Simulation summary

Crystal & Space group & System & Theory & HSE06 exfoliation energy without dispersion correction [meV/Å^2] \\
\hline
Co4(HPO2Cl)(H2PO2)3Cl4·4H2O & P1 & scheme: MBD-FI, parts: layers & HSE06 without dispersion (on r²SCAN+U+rVV10's structures) & -2.3 \\